Calculated properties

γ-Mg2GeO4 (temperature: 150) was studied in Boltzmann equation in r²SCAN, where its mean lattice thermal conductivity at 150 K by the Boltzmann equation in r2SCAN equals 104.27 W/(m K), its lattice thermal conductivity in its worst direction at 150 K by the Boltzmann equation in r2SCAN equals 104.27 W/(m K), its ratio of the best direction's lattice thermal conductivity to the worst's at 150 K by the Boltzmann equation in r2SCAN equals 1.00, its mean width of the phonons, as a share of their frequency, at 150 K by the Boltzmann equation in r2SCAN equals 0.24 % and its share of the lattice thermal conductivity that is tunnelling between modes at 150 K by the Boltzmann equation in r2SCAN equals 0.52 %.